{"formula": "MgZnO2", "sg": "#115", "case": "biaxial ε∥ = -1.6%, (100) plane", "xc": "DFT-r2SCAN", "CBM effective mass [m₀]": 0.30}
{"formula": "Ir2ZnGe", "sg": "#225", "xc": "a learned potential, at 300 K with vibrations, on a structure that the potential relaxed and DFT didn't", "volume at 300 K from a machine-learned potential including vibrational effects [Å³/atom]": 13.75}